Formula, Symmetry, Functional, Remark, Result
LaYMo2B2N2, P4mm, DFT-HSE06, doubtful: it includes the strain energy of another functional's geometry, ΔEf -0.90 eV per atom
YSc3Pd4, P4/mmm, DFT-r2SCAN, -, modulus of rigidity (G) 36.4 GPa; E-modulus 98.6 GPa; negative ratio of transverse to axial strain 0.36; calculated density 7.18 g/cm³; incompressibility K 114 GPa; universal anisotropic index 0.01